Simulation summary

When orthorhombic B₄Co₂Nb in Immm is calculated with PET-OMat-S (machine-learned potential), the volume of the conventional unit cell (14 atoms) is 119.7 Å³.

When LaPtAl3 in I4mm is calculated with sX-LDA, the volume of the conventional unit cell is 197.1 Å³, the number of formula units Z is 2 and the volume per atom is 19.71 Å³.